Q: What does DFT (r2SCAN) give for Rh$_6$PdPt$_2$ (space group P4$_2$/mnm)?
A: The Rh 4d PDOS per atom integrated over occupied states is 8.2, the mean energy of the filled rhodium 4d states measured from the Fermi level is -2.99 eV, the Pd 4d PDOS per atom integrated over occupied states is 9.2, the mean energy of the filled palladium 4d states measured from the Fermi level is -3.41 eV, the Pt 5d PDOS per atom integrated over occupied states is 8.8 and the mean energy of the filled platinum 5d states measured from the Fermi level is -3.87 eV.

Q: What does r2SCAN+U give for K$_3$V$_2$MoO$_8$ (space group P$\bar{3}$m1)?
A: The K 3p PDOS per atom integrated over occupied states is 6.0, the occupied K 3p band center relative to the valence band maximum is -12.86 eV, the V 3d PDOS per atom integrated over occupied states is 3.0, the occupied V 3d band center relative to the valence band maximum is -4.44 eV, the Mo 4d PDOS per atom integrated over occupied states is 4.0 and the occupied Mo 4d band center relative to the valence band maximum is -3.01 eV.